Simulation summary

P-4m2 Si3Ge(112) [diamond structure (110)] on I-42d CuGaSe2(110) was studied in HSE06 hybrid DFT (remark: not checked against measurements), where its valence offset (film less substrate) equals 0.47 eV and its conduction offset (film less substrate) equals -0.06 eV. A gallium-on-aluminum antisite defect in AlGaN2 (P3m1, no. 156) (in the growth limit that most favours this defect) was studied in r²SCAN with HSE06 band edges, where its formation energy with Fermi level at valence band top (charge 0) equals 0.05 eV. Within r2SCAN meta-GGA, WNbTa14 (Cmmm, no. 65) is found to have a volume of 17.9 Å³/atom. Within HSE06 hybrid DFT, a hafnium dopant on an aluminum site in 2H-AlN is found to have a net spin moment (charge +1) of 0 μB and a net spin moment (charge 0) of 1 μB. The (110) facet of Pd3Te2 (Cmcm, no. 63) (7.4 Å thick film) was studied in HSE06 hybrid DFT, where its calculated band gap equals 0.00 eV. CaBi2O4 (C2/m) was studied in r2SCAN meta-GGA, where its electron Frohlich coupling equals 2.13, its electron polaron binding equals 113 meV, its electron polaron mass equals 0.78 m_e, its hole Frohlich coupling equals 5.61 and its mean longitudinal polar phonon equals 51 meV. Nb3Ta3Ti (P21/m, no. 11) was studied in r2SCAN meta-GGA, where its electrons per atom (filled shells, Ti 3d) equals 2.8, its band centre from the Fermi level (filled shells, Ti 3d) equals -1.21 eV, its electrons per atom (filled shells, Ta 5d) equals 4.0, its band centre from the Fermi level (filled shells, Ta 5d) equals -1.70 eV, its electrons per atom (filled shells, Nb 4d) equals 4.4 and its band centre from the Fermi level (filled shells, Nb 4d) equals -1.61 eV. C5H3Br2Cl2HgN (P21/c, no. 14) was studied in r²SCAN+rVV10, where its nearest neighbours (C–H) equals 1.08 Å, its nearest neighbours (C–N) equals 1.33 Å, its nearest neighbours (C–C) equals 1.39 Å, its nearest neighbours (C–Cl) equals 1.72 Å and its nearest neighbours (Hg–Br) equals 2.50 Å. Within a search for surface states (r²SCAN+rVV10, from the crystal's gap and with no slab), TlSc2P (P63/mmc, no. 194) (remark: with no slab calculated) is found to have a calculated semilocal surface band gap of 0.00 eV. Within r2SCAN meta-GGA, Ca5Ag2Sb (I4/mcm) is found to have a states at the Fermi level per eV per atom of its element (Ca 3d) of 0.46, a states at the Fermi level per eV per atom of its element (Ag 4d) of 0.022, a states at the Fermi level per eV per atom of its element (Sb 5s) of 0.008 and a states at the Fermi level per eV per atom of its element (Sb 5p) of 0.11. La3SeS3 (R-3, no. 148) was studied in r²SCAN+rVV10, where its electrons per atom (filled shells, La 5d) equals 1.8, its electrons per atom (filled shells, La 4f) equals 0.2, its band centre from the Fermi level (filled shells, La 4f) equals -3.24 eV, its electrons per atom (filled shells, Se 4p) equals 4.5, its band centre from the Fermi level (filled shells, Se 4p) equals -3.61 eV and its electrons per atom (filled shells, S 3p) equals 4.6. Hf3In3Al2 (P-62m) was studied in r2SCAN meta-GGA, where its absorption of a small sphere in water (400 to 700 nm) equals 12 μm²/μm³ and its absorption of a small sphere in water (700 to 1350 nm) equals 4.2 μm²/μm³. AmCs2O4 (I4/mmm, no. 139) was studied in r2SCAN meta-GGA, where its largest spin moment within a sphere equals 2.89 μB. Ca2Cu3Si5 (Ibam) was studied in r2SCAN meta-GGA, where its unscreened plasma energy of free electrons equals 3.98 eV, its least unscreened plasma energy over polarisations equals 1.70 eV, its lowest plasmon equals 15.78 eV, its sunlight absorbed by an opaque piece equals 45 %, its daylight through a 10 nm film equals 22 % and its width of hyperbolic range equals 0.00 eV. Within r²SCAN+rVV10, C11H11NO4S (P-1, no. 2) is found to have a mean electron effective mass of 6.50 m_e. The (100) surface of SrLa2Sn2 (P4/mbm) (4.5 Å film) was studied in r²SCAN+SOC, where its density of states within about 0.2 eV of the Fermi level equals 1.010 states/eV per atom. YMgIn (P-62m) was studied in r2SCAN meta-GGA, where its width of hyperbolic range equals 0.00 eV and its mean interband ε2 from 800 to 2500 nm equals 35. Ir3Y5 (P63/mcm, no. 193) was studied in r2SCAN meta-GGA, where its shear modulus equals 25 GPa and its Young's modulus equals 68 GPa. Sn2Cs2O3 (I213, no. 199) was studied in HSE06 hybrid DFT, where its calculated band gap equals 2.14 eV. RbC4N5 (P21/c, no. 14) was studied in r2SCAN meta-GGA, where its gap slope with pressure equals -94.2 meV/GPa, its calculated gap slope with log volume equals 0.98 eV, its calculated least direct gap slope with log volume equals 0.67 eV and its hydrostatic bulk modulus equals 10.3 GPa. Within r2SCAN meta-GGA, RuGd2LiO6 (P21/c, no. 14) is found to have a quadrupole coupling size (Gd) of 424 MHz, a highest NQR line (Gd) of 217 MHz, a field gradient Vzz (Ru) of 1.86 ×10²¹ V/m², a field gradient's asymmetry (Ru) of 0.44, a quadrupole coupling size (Ru) of 20.7 MHz and a highest NQR line (Ru) of 6.00 MHz. Within r²SCAN+rVV10, the (100) facet of TiBa2S4 (Pnma, no. 62) (Ba-terminated, with 2 S, S, Ti and BaS beneath) is found to have a filled surface states above valence top of 0.38 eV and a tensile surface stress averaged over directions of 0.3 N/m. Within r2SCAN meta-GGA, CoCs2SeSF (Cm, no. 8) (uniaxially strained by +2% along [11-20]) (remark: doubtful) is found to have a mean electron effective mass of 0.94 m_e. TiZnCs2S4 (Fddd, no. 70) was studied in r²SCAN+rVV10, where its mean Bader basin volume (Cs) equals 38.6 Å³, its mean Bader basin volume (Zn) equals 13.2 Å³, its mean Bader basin volume (Ti) equals 9.9 Å³ and its mean Bader basin volume (S) equals 35.5 Å³. In2CaAs2 (R-3m, no. 166) was studied in r²SCAN+rVV10 shifted to the HSE06 gap, where its refractive index at 589 nm (across c) equals 3.92 and its refractive index at 589 nm (along c) equals 4.22. Zn3HgS2Te2 (P3m1, no. 156) was studied in HSEsol, where its calculated smallest direct gap equals 0.185 eV. Cu2TeI6 (R-3, no. 148) was studied in rVV10, where its volume equals 35.7 Å³/atom. Li3Pu2ZrS6 (C2/m) was studied in r2SCAN meta-GGA, where its nearest neighbours (Li–S) equals 2.57 Å, its nearest neighbours (Zr–S) equals 2.60 Å and its nearest neighbours (Pu–S) equals 2.78 Å. Within r²SCAN+rVV10, Mg2Cs3Cl7 (I4/mmm, no. 139) is found to have an energy above hull of 5 meV/atom, a cohesive energy of 3.61 eV/atom and a density of 3.37 g/cm³. Within r²SCAN+rVV10, ZnY2Te (R-3m, no. 166) is found to have a permittivity at 633 nm (ε1) of -0.70 and a permittivity at 633 nm (ε2) of 9.2. Within r2SCAN meta-GGA, PbB2HfSe6 (R-3, no. 148) (remark: doubtful) is found to have a hole mass (harmonic mean over directions) of 0.544 m_e. Within r2SCAN meta-GGA, TiNi12Sn3 (P4/mmm) is found to have a colour CIELAB (L*) of 83, a colour CIELAB (a*) of 3, a colour CIELAB (b*) of 7 and a colour CIELAB (C*) of 7.